revPBE run on orthorhombic perovskite BTO finished: unit cell volume = 138.7 Å³, number of formula units Z = 2
MACE-MPA-0 (machine-learned potential) run on MgCuHfO4 [Imma] finished: unit cell volume (28 atoms) = 329.1 Å³
DFT (r2SCAN) run on MnGeO4 [P4_2/m, tetragonal] finished: unit cell volume = 222.0 Å³, number of atoms in the cell = 24
PW91 run on In7N2P3As2 [Imm2, orthorhombic] finished: unit cell volume (Z = 2) = 679.0 Å³
r2SCAN+rVV10 run on CsRbO [F-43m] finished: unit cell volume (Z = 4) = 329.9 Å³, volume per atom = 27.49 Å³
BEEF-vdW run on KH2I [Pmmn, orthorhombic] (remark: doubtful: it relaxed to a cell whose proportions differ from the given one's by over 8%) finished: unit cell volume (Z = 2) = 257.2 Å³, volume per atom = 32.15 Å³
DFT (PBE) run on TiSnGe2O8 [Cmmm] finished: unit cell volume (24 atoms) = 260.6 Å³
DFT (r2SCAN) run on Mg4NiSiH4 [Pmm2] finished: unit cell volume = 127.6 Å³, number of formula units Z = 1, volume per atom = 12.76 Å³
DFT (PBEsol) run on Lu4N2S2Se [C2/m] finished: unit cell volume = 355.4 Å³, number of atoms in the cell = 18
PET-OMat-S (machine-learned potential) run on ZrFe2Sn [Fm-3m] finished: unit cell volume = 242.9 Å³, number of atoms in the cell = 16
DFT (PBEsol) run on Pb2SeO4F2 [C2/c, monoclinic] finished: unit cell volume = 540.5 Å³, number of formula units Z = 4
DFT (PBEsol) run on CsCl-type cesium bromide finished: unit cell volume = 76.18 Å³, number of atoms in the cell = 2
SevenNet-l3i5 (machine-learned potential) run on Sc2MgO4 [R3m] finished: unit cell volume (hexagonal axes, 21 atoms) = 262.4 Å³
DFT (PBEsol) run on Ba2CdPBi [Cmc2_1, orthorhombic] finished: unit cell volume (20 atoms) = 665.2 Å³, volume per atom = 33.26 Å³
MS2 run on InSb2S4Cl [C2/m, monoclinic] finished: unit cell volume = 796.2 Å³, number of atoms in the cell = 32, volume per atom = 24.88 Å³
DFT (PBEsol) run on InF [Pm-3m] finished: unit cell volume (2 atoms) = 34.84 Å³
hybrid DFT (HSE06) run on Cr2(PO4)(P2O7) [C2/c] finished: unit cell volume (64 atoms) = 766.1 Å³
r2SCAN+rVV10 run on Y2IrAu2 [I4/mmm, tetragonal] finished: unit cell volume = 201.9 Å³, number of formula units Z = 2
vdW-DF-cx run on Sc2O [P-3m1, trigonal] finished: unit cell volume (Z = 1) = 45.84 Å³
hybrid DFT (HSE06) run on AlGaN2 [R3m, rhombohedral] finished: unit cell volume (hexagonal axes) = 261.2 Å³, number of formula units Z = 6
PET-MAD-S 1.6 (machine-learned potential) run on Rb2AgBiCl6 [P4/mmm] finished: unit cell volume = 320.2 Å³, number of formula units Z = 1, volume per atom = 32.02 Å³
DFT (PBE) run on Rb2Se5 [P2_12_12_1, orthorhombic] finished: unit cell volume = 1003 Å³, number of atoms in the cell = 28
DFT (r2SCAN) run on LiBi [Pm-3m, cubic] finished: unit cell volume (2 atoms) = 46.52 Å³, volume per atom = 23.26 Å³
DFT (r2SCAN) run on Ta5W [P4/mmm, tetragonal] finished: unit cell volume = 105.8 Å³, number of formula units Z = 1